Computed values

At the r²SCAN+rVV10 level, VLiP2Se6 in C2, monoclinic shows an energy above the convex hull of 0.0 meV/atom, an atomization energy per atom of 3.58 eV/atom and a ρ of 4.33 g/cm3.
According to r²SCAN+rVV10, C10H12N2O4Zn in P2/c, monoclinic has a nearest-neighbour bond length d(N–H) of 1.02 Å, a nearest-neighbour bond length d(H–C) of 1.08 Å, a nearest-neighbour bond length d(C–O) of 1.25 Å, a nearest-neighbour C–C distance of 1.38 Å and a nearest-neighbour bond length d(Zn–O) of 1.95 Å.